DFT results

Q: What does PBE0 give for a H_i center in alpha-quartz germanium oxide (remark: the host may rearrange around H_i(-1))?
A: The metastable (0/1-) defect level above the top of the valence band is 4.82 eV.

Q: What does HSE06 give for the O_N-Al_Si associate in sinoite (disilicon dinitride oxide)?
A: The metastable (0/1-) defect level above the top of the valence band is 6.06 eV and the metastable (0/1-) defect level below the bottom of the conduction band is 0.55 eV.

Task: estimate the HSE06 result for the Y_Zr-Si_Zr associate in monoclinic zirconium oxide (P2_1/c).
Answer: metastable (1-/2-) defect level above the top of the valence band 5.12 eV and metastable (1-/2-) defect level below the bottom of the conduction band 0.09 eV

Q: What does r2SCAN give for the Hf_In-C_O associate in bixbyite indium sesquioxide (Ia-3)?
A: The metastable (4+/3+) defect level above the top of the valence band is 1.08 eV and the metastable (1+/0) defect level above the top of the valence band is 1.49 eV.